Simulation summary

tetragonal potassium azide / revPBE+D3 (remark: of the electrons alone, at long wavelengths) / refractive index (RI): 1.57 / birefringence: 0.227; vs experiment: size of the birefringence 0.14 (at 589 nm, approximate value)
ScSeS (P-1) / r2SCAN, of the electrons alone, at long wavelengths / refractive index (RI): 3.087 / birefringence: 0.723
Bi2Mo2O9 (P21/c) / PBE+D3 (remark: D3 may have made this false; of the electrons alone, at long wavelengths) / refractive index (RI): 2.32 / birefringence: 0.0535
zinc-blende beryllium sulfide / DFT-r2SCAN / refractive index (RI): 2.222
BaHfN2 (P4/nmm) / r2SCAN, of the electrons alone, at long wavelengths / refractive index (RI): 2.547 / birefringence: 0.026